{"compound": "monoclinic Rb3NdTb2S6 (rubidium neodymium terbium sulfide)", "space_group": "C2/m, #12", "method": "r²SCAN+rVV10", "unit cell volume (Z = 2) [Å³]": 666.7}
{"compound": "tetragonal NaAlSiSe4", "space_group": "I-4, #82", "method": "AM05", "unit cell volume [Å³]": 370.2, "number of atoms in the cell": 14}
{"compound": "cubic Li2PtAs (lithium platinum arsenide)", "space_group": "F-43m, #216", "method": "r²SCAN+rVV10", "unit cell volume (Z = 4) [Å³]": 216.3}
{"compound": "rhombohedral AuScO2 (gold scandium oxide)", "space_group": "R-3m, #166", "method": "PBEsol+U", "unit cell volume (hexagonal axes) [Å³]": 162.5, "number of formula units Z": 3}